DFT (LDA) run on TaMoRu3Co3 (P-4m2) finished: cell volume = 100.2 Å³, number of atoms in the cell = 8
DFT-r2SCAN run on rhombohedral LiZnSeCl (R3m) finished: conventional cell volume (hexagonal axes, 12 atoms) = 266.0 Å³, volume per atom = 22.16 Å³
RPBE run on 6H-B Ba₃NiSb₂O₉ finished: unit cell volume (Z = 2) = 447.0 Å³
DFT-r2SCAN run on orthorhombic TlFeSe₂ (thallium iron selenide) (Pna2₁) finished: unit cell volume = 456.6 Å³, number of atoms in the cell = 16